Computed values

With r2SCAN+rVV10, we obtain for La₂GeI₂ (R3̄m, #166) an interlayer slip barrier per unit area of 1.28 meV/Å^2.
With r2SCAN+rVV10, we obtain for CsCd (R3̄m, #166) an interlayer slip barrier per unit area of 0.08 meV/Å^2 and an interlayer slip barrier (harder-to-shear interface if there are two) of 0.08 meV/Å^2.
Calculations on TiBr (R3̄m, #166) with r2SCAN+rVV10 yield an interlayer slip barrier per unit area of 1.11 meV/Å^2.
Calculations on Sc2CI2 (R-3m) with optB86b-vdW yield an interlayer slip barrier per unit area of 1.10 meV/Å^2.
Calculations on Dy₂CBr₂ (R3̄m, #166) with optB86b-vdW yield an interlayer slip barrier per unit area of 1.10 meV/Å^2.